DFT results

formula & space group & case & method & E − E_VBM of occupied surface states [eV] & directionally averaged tensile surface stress [N/m] \\
\hline
silver magnesium gallium telluride (AgMg2GaTe4) & I-42m & (101) surface plane, terminated by a half layer of Ag over Te & r²SCAN+rVV10 & 0.22 & 0.0 \\